When S vacancy in Cu3PSe2S2 in Pmn21 (in the growth that favours it most) is calculated with r²SCAN with HSE06 band edges, the ΔH_f (E_F = E_VBM + E_g/2) is 1.27 eV. When interstitial Al in ScAlN₂ in Pmc2₁ (optimal growth conditions for forming the defect) is calculated with r²SCAN with HSE06 band edges (remark: further charges may be stable), the ΔH_f (E_F = E_VBM + E_g/2) is 2.02 eV.